When LaCeSbO2 [#107] is calculated with r²SCAN, the volume of the conventional unit cell (Z = 2) is 216.9 Å³ and the volume per atom is 21.69 Å³.
When SrGa2Bi [#123] is calculated with HSE, the volume of the conventional unit cell is 106.5 Å³ and the number of formula units Z is 1.
We ran r2SCAN+D3(BJ) on B6N5Sb [#38] and found that its volume of the conventional unit cell (Z = 2) is 254.4 Å³ and its volume per atom is 10.60 Å³.
We ran optB86b-vdW on MgZn2-type GdRu2 and found that its volume of the conventional unit cell is 212.0 Å³ and its number of atoms in the cell is 12.
We ran DFT-LDA on SbN2SeS [#12] and found that its volume of the conventional unit cell is 448.9 Å³ and its number of atoms in the cell is 20.
We ran GGA-PBEsol on Hg3ZnS3Te [#6] and found that its volume of the conventional unit cell is 207.9 Å³ and its number of formula units Z is 1.
We ran rev-vdW-DF2 on MgB2GeN4 [#121] and found that its volume of the conventional unit cell is 137.9 Å³ and its number of formula units Z is 2.
We ran HSEsol on La11YAu12Bi16 [#81] and found that its volume of the conventional unit cell is 1070 Å³ and its number of formula units Z is 1.
When BiSbCl8 [#71] is calculated with DFT-LDA (remark: doubtful: the cells may differ in a second way, such as a distortion that only some of them made, so their differences needn't come from the stated change), the volume of the conventional unit cell (20 atoms) is 511.0 Å³.
We ran r²SCAN on KAuCdS2 [#13] and found that its volume of the conventional unit cell is 262.1 Å³, its number of formula units Z is 2 and its volume per atom is 26.21 Å³.
When IrPdPtAgO6 [#146] is calculated with MS1, the volume of the conventional unit cell (hexagonal axes, 30 atoms) is 354.1 Å³.
When T-La2CuO4 [#139] is calculated with DFT-LDA, the volume of the conventional unit cell (Z = 2) is 191.0 Å³ and the volume per atom is 13.65 Å³.
We ran GGA-PBEsol on CdMg4ZnTe6 [#8] and found that its volume of the conventional unit cell is 782.6 Å³ and its number of atoms in the cell is 24.
We ran r²SCAN on layered LiRhO2 and found that its volume of the conventional unit cell (hexagonal axes, Z = 3) is 112.8 Å³.
We ran r²SCAN on YNi2Al3 [#191] and found that its volume of the conventional unit cell is 282.2 Å³ and its number of formula units Z is 3.
When Zr4AuSnC2 [#187] is calculated with MACE-MPA-0 (machine-learned potential), the volume of the conventional unit cell (Z = 1) is 141.2 Å³ and the volume per atom is 17.65 Å³.